Calculated properties

When rubidium disilicate in C2/c is calculated with r2SCAN+rVV10, the magnetic moment per formula unit is 0.00 μB.
We ran r2SCAN+rVV10 on C14H14CuN2O6 in P-1 and found that its magnetic moment per formula unit is 1.00 μB.